GeS2 (#194)
functional: PBE+D3(BJ)
cell volume: 108.1 Å³
number of formula units Z: 2
volume per atom: 18.02 Å³